Calculated properties

r²SCAN run on gamma-aluminium hydride finished: one-dimensional r.m.s. amplitude of vibration of aluminum atoms at 298 K = 0.091 Å, one-dimensional r.m.s. amplitude of vibration of hydrogen atoms at 298 K = 0.168 Å
r²SCAN run on LaBiO4 (space group P21/c) finished: one-dimensional r.m.s. amplitude of vibration of lanthanum atoms at 298 K = 0.073 Å, one-dimensional r.m.s. amplitude of vibration of bismuth atoms at 298 K = 0.061 Å, one-dimensional r.m.s. amplitude of vibration of oxygen atoms at 298 K = 0.094 Å
r²SCAN run on MgZrPt2Sb2 (space group I-42d) finished: one-dimensional r.m.s. amplitude of vibration of magnesium atoms at 298 K = 0.092 Å, one-dimensional r.m.s. amplitude of vibration of zirconium atoms at 298 K = 0.064 Å, one-dimensional r.m.s. amplitude of vibration of platinum atoms at 298 K = 0.072 Å, one-dimensional r.m.s. amplitude of vibration of antimony atoms at 298 K = 0.069 Å
r2SCAN+rVV10 run on AgCuIn2Te4 (space group I-4) finished: one-dimensional r.m.s. amplitude of vibration of silver atoms at 298 K = 0.165 Å, one-dimensional r.m.s. amplitude of vibration of copper atoms at 298 K = 0.147 Å, one-dimensional r.m.s. amplitude of vibration of indium atoms at 298 K = 0.129 Å, one-dimensional r.m.s. amplitude of vibration of tellurium atoms at 298 K = 0.123 Å
r2SCAN+rVV10 run on Ga2TeSe4 (space group I4/m) finished: one-dimensional r.m.s. amplitude of vibration of gallium atoms at 298 K = 0.106 Å, one-dimensional r.m.s. amplitude of vibration of tellurium atoms at 298 K = 0.110 Å, one-dimensional r.m.s. amplitude of vibration of selenium atoms at 298 K = 0.104 Å
r2SCAN+U run on CaMnF6 (space group R-3) finished: one-dimensional r.m.s. amplitude of vibration of calcium atoms at 298 K = 0.127 Å, one-dimensional r.m.s. amplitude of vibration of manganese atoms at 298 K = 0.111 Å, one-dimensional r.m.s. amplitude of vibration of fluorine atoms at 298 K = 0.156 Å
r2SCAN+U run on CrMoO3 (space group R-3) finished: one-dimensional r.m.s. amplitude of vibration of chromium atoms at 298 K = 0.054 Å, one-dimensional r.m.s. amplitude of vibration of molybdenum atoms at 298 K = 0.054 Å, one-dimensional r.m.s. amplitude of vibration of oxygen atoms at 298 K = 0.066 Å
r²SCAN run on MnTa2Se4 (space group C2/m) finished: one-dimensional r.m.s. amplitude of vibration of manganese atoms at 298 K = 0.110 Å, one-dimensional r.m.s. amplitude of vibration of tantalum atoms at 298 K = 0.069 Å, one-dimensional r.m.s. amplitude of vibration of selenium atoms at 298 K = 0.076 Å
r2SCAN+U run on Zn2GaV3O8 (space group R-3) finished: one-dimensional r.m.s. amplitude of vibration of zinc atoms at 298 K = 0.071 Å, one-dimensional r.m.s. amplitude of vibration of gallium atoms at 298 K = 0.062 Å, one-dimensional r.m.s. amplitude of vibration of vanadium atoms at 298 K = 0.060 Å, one-dimensional r.m.s. amplitude of vibration of oxygen atoms at 298 K = 0.068 Å
r²SCAN run on apatite-type strontium chloride phosphate finished: one-dimensional r.m.s. amplitude of vibration of strontium atoms at 298 K = 0.088 Å, one-dimensional r.m.s. amplitude of vibration of phosphorus atoms at 298 K = 0.074 Å, one-dimensional r.m.s. amplitude of vibration of oxygen atoms at 298 K = 0.108 Å, one-dimensional r.m.s. amplitude of vibration of chlorine atoms at 298 K = 0.108 Å
r2SCAN+rVV10 run on FeIn2Se4 (iron diindium tetraselenide) (space group I-42m) finished: one-dimensional r.m.s. amplitude of vibration of iron atoms at 298 K = 0.125 Å, one-dimensional r.m.s. amplitude of vibration of indium atoms at 298 K = 0.117 Å, one-dimensional r.m.s. amplitude of vibration of selenium atoms at 298 K = 0.119 Å
r2SCAN+rVV10 run on Sr3As4 (space group Fdd2) finished: one-dimensional r.m.s. amplitude of vibration of strontium atoms at 298 K = 0.104 Å, one-dimensional r.m.s. amplitude of vibration of arsenic atoms at 298 K = 0.103 Å
r²SCAN run on Hf2Zn (space group I4/mmm) finished: one-dimensional r.m.s. amplitude of vibration of hafnium atoms at 298 K = 0.073 Å, one-dimensional r.m.s. amplitude of vibration of zinc atoms at 298 K = 0.096 Å
r2SCAN+U run on MgCoCr4O8 (space group F-43m) finished: one-dimensional r.m.s. amplitude of vibration of magnesium atoms at 298 K = 0.069 Å, one-dimensional r.m.s. amplitude of vibration of cobalt atoms at 298 K = 0.067 Å, one-dimensional r.m.s. amplitude of vibration of chromium atoms at 298 K = 0.057 Å, one-dimensional r.m.s. amplitude of vibration of oxygen atoms at 298 K = 0.067 Å
r2SCAN+rVV10 run on La3MgBi5 (space group P63/mcm) finished: one-dimensional r.m.s. amplitude of vibration of lanthanum atoms at 298 K = 0.111 Å, one-dimensional r.m.s. amplitude of vibration of magnesium atoms at 298 K = 0.132 Å, one-dimensional r.m.s. amplitude of vibration of bismuth atoms at 298 K = 0.112 Å
r²SCAN run on coesite (SiO2) (space group C2/c) finished: one-dimensional r.m.s. amplitude of vibration of silicon atoms at 298 K = 0.066 Å, one-dimensional r.m.s. amplitude of vibration of oxygen atoms at 298 K = 0.093 Å
r²SCAN run on Sr3PbF8 (space group I4/mmm) finished: one-dimensional r.m.s. amplitude of vibration of strontium atoms at 298 K = 0.085 Å, one-dimensional r.m.s. amplitude of vibration of lead atoms at 298 K = 0.090 Å, one-dimensional r.m.s. amplitude of vibration of fluorine atoms at 298 K = 0.107 Å
r2SCAN+U run on ilmenite-type nickel titanium oxide finished: one-dimensional r.m.s. amplitude of vibration of nickel atoms at 298 K = 0.064 Å, one-dimensional r.m.s. amplitude of vibration of titanium atoms at 298 K = 0.061 Å, one-dimensional r.m.s. amplitude of vibration of oxygen atoms at 298 K = 0.070 Å
r²SCAN run on alpha-PbO2-type zinc difluoride finished: one-dimensional r.m.s. amplitude of vibration of zinc atoms at 298 K = 0.086 Å, one-dimensional r.m.s. amplitude of vibration of fluorine atoms at 298 K = 0.103 Å
r²SCAN run on zinc-blende GaAs (space group F-43m) finished: one-dimensional r.m.s. amplitude of vibration of gallium atoms at 298 K = 0.092 Å, one-dimensional r.m.s. amplitude of vibration of arsenic atoms at 298 K = 0.084 Å
r²SCAN run on Sc9Ni5Ge8 (space group Immm) finished: one-dimensional r.m.s. amplitude of vibration of scandium atoms at 298 K = 0.080 Å, one-dimensional r.m.s. amplitude of vibration of nickel atoms at 298 K = 0.091 Å, one-dimensional r.m.s. amplitude of vibration of germanium atoms at 298 K = 0.077 Å
r²SCAN run on K2ZrF6 (potassium zirconium fluoride) (space group C2/c) finished: one-dimensional r.m.s. amplitude of vibration of potassium atoms at 298 K = 0.127 Å, one-dimensional r.m.s. amplitude of vibration of zirconium atoms at 298 K = 0.085 Å, one-dimensional r.m.s. amplitude of vibration of fluorine atoms at 298 K = 0.128 Å
r²SCAN run on CaGeSeO6 (space group P-31c) finished: one-dimensional r.m.s. amplitude of vibration of calcium atoms at 298 K = 0.080 Å, one-dimensional r.m.s. amplitude of vibration of germanium atoms at 298 K = 0.063 Å, one-dimensional r.m.s. amplitude of vibration of selenium atoms at 298 K = 0.059 Å, one-dimensional r.m.s. amplitude of vibration of oxygen atoms at 298 K = 0.076 Å
r²SCAN run on LiCuO2 (space group C2/m) finished: one-dimensional r.m.s. amplitude of vibration of lithium atoms at 298 K = 0.123 Å, one-dimensional r.m.s. amplitude of vibration of copper atoms at 298 K = 0.073 Å, one-dimensional r.m.s. amplitude of vibration of oxygen atoms at 298 K = 0.088 Å